First-principles data

ordered Mg1.5Zn1.5La (space group R3m, rhombohedral), substitutional Al impurity at the Zn site (site 1 of 3), sublattice concentration 1/12 | GGA-PBEsol | substitution energy 0.16 eV
Cd4PbSTe4 (space group R3m, rhombohedral), at the lattice parameters of Cd4HgSTe4 | ωB97X (remark: doubtful: the k-mesh, or the interpolation on it, may be too coarse) | calculated band gap 6.88 eV
TaCrGe (space group P-62m, hexagonal) | r2SCAN meta-GGA | states at Fermi level with spin-orbit coupling 0.61 per eV per atom
Hf2Zr2O (space group P4/mmm, tetragonal) | r2SCAN meta-GGA | net moment 0.00 μB/atom
Co2Ni3Ir (space group Cmmm, orthorhombic) | r2SCAN meta-GGA | absorption of a small sphere in water (400 to 700 nm) 11 μm²/μm³ | absorption of a small sphere in water (700 to 1350 nm) 3.3 μm²/μm³
WSe2 (space group P63mc, hexagonal) | HSE06+SOC | undoped conductivity over relaxation time (a, 900 K) 0.0019 ×10¹⁸ per Ω m s
MgOsO4 (space group Cmmm, orthorhombic), (201) surface | r2SCAN meta-GGA (remark: may be polar) | surface energy 1.15 J/m2
ordered Cs1.5Rb0.5Se (space group Fmmm, orthorhombic) | r2SCAN meta-GGA | calculated band gap 2.08 eV